Computed values

auricupride (AuCu3), Zr-on-Au substitution, 1 in 8
functional: r2SCAN
substitution energy: 0.29 eV

FeGa3 (space group P42/mnm), Hf substituting for Ga (2-fold site), 1 in 24
functional: r2SCAN
remark: doubtful
substitution energy: 0.53 eV

tetragonal Pt2CuAl (space group P4/mmm), Rh-on-Pt substitution, 1 in 16
functional: AM05
remark: doubtful: it includes the strain energy of another functional's geometry
substitution energy: 0.41 eV

3R-gallium(II) selenide, Ru-on-Se substitution (site 2 of 2), 1 in 14
functional: SevenNet-l3i5 (machine-learned potential)
remark: doubtful: it includes the strain energy of another functional's geometry
substitution energy: 4.14 eV

trigonal TiMo2VS8 (space group P3m1), Se-on-S substitution (site 2 of 8), 1 in 24
functional: r2SCAN
remark: doubtful: it includes the strain energy of another functional's geometry
substitution energy: 0.42 eV

NiAs-type titanium(II) selenide (space group P63/mmc), Al-on-Ti substitution, 1 in 18
functional: MS1
remark: doubtful: it includes the strain energy of another functional's geometry
substitution energy: 2.43 eV

tetragonal TaRh4Al5 (space group P4/mmm), Co-on-Al substitution (site 1 of 3), 1 in 20
functional: r2SCAN
substitution energy: 2.21 eV

orthorhombic Y5Rh2Au (space group Fmmm), In-on-Au substitution, 1 in 4
functional: r²SCAN+SOC
remark: doubtful: it includes the strain energy of another functional's geometry
substitution energy: 0.60 eV